Calculations on Al4Ag2La (space group Cmmm) with r²SCAN yield a real part of the dielectric function at 633 nm of -10 and an ε″(633 nm) of 21.